Calculated properties

Q: What does r²SCAN+rVV10 give for the (1 0 0) HgSe4SnTl2 surface (space group I-42m) (outermost layer 2 Se, subsurface Tl2HgSn)?
A: The change in distance of the outermost Se atoms from the slab midplane on relaxation is -0.02 Å.

Task: estimate the r²SCAN result for the (0 1 0) B2ClLaO4 surface (space group P-1) (outermost layer Cl, subsurface La, O and O).
Answer: change in distance of the outermost Cl atoms from the slab midplane on relaxation 0.35 Å

Q: What does r²SCAN+rVV10 give for the (0 1 0) B6CdH12N4O10 surface (space group Fdd2) (outermost layer H, subsurface N)?
A: The change in distance of the outermost H atoms from the slab midplane on relaxation is -0.18 Å.

Task: estimate the r²SCAN result for the (2 1 1) cubic O3SrV surface (outermost layer a half layer of O, subsurface SrVO).
Answer: change in distance of the outermost O atoms from the slab midplane on relaxation 0.40 Å

Q: What does r²SCAN give for the (110) surface of MgSe2O5 (space group Pbcn) (ending in O over Mg)?
A: The change in distance of the outermost O atoms from the slab midplane on relaxation is 0.20 Å.

Task: estimate the r²SCAN+U result for the (01-12) F6NiPt surface (space group R-3) (outermost layer a half layer of F, subsurface 2 F and NiPt).
Answer: change in distance of the outermost F atoms from the slab midplane on relaxation 0.00 Å

Task: estimate the r²SCAN+rVV10 result for the (011) surface of C6H8Cl2O4Pb2 (space group P21/c) (ending in Cl over Cl, half a plane of Pb, H, HO, H5O, C, PbH, C3O, C, CO and Cl).
Answer: change in distance of the outermost Cl atoms from the slab midplane on relaxation -0.10 Å

Task: estimate the r²SCAN result for the (010) surface of La2Y3Si4 (space group P21/c) (ending in LaY over Si).
Answer: change in distance of the outermost La atoms from the slab midplane on relaxation -0.22 Å and change in distance of the outermost Y atoms from the slab midplane on relaxation -0.12 Å

Q: What does r²SCAN+rVV10 give for the (10-14) S2TbTl surface (space group R-3m) (outermost layer S, subsurface TlTb)?
A: The change in distance of the outermost S atoms from the slab midplane on relaxation is -0.10 Å.

Q: What does r²SCAN give for the (010) surface of wadsleyite (Mg2SiO4) (space group Imma) (ending in half a plane of Mg over O)?
A: The change in distance of the outermost Mg atoms from the slab midplane on relaxation is 0.25 Å.

Task: estimate the r²SCAN result for the (10-10) P2SeY3 surface (space group P-3m1) (outermost layer Y (out of YP), subsurface P (out of YP) and YSe).
Answer: change in distance of the outermost Y atoms from the slab midplane on relaxation -0.33 Å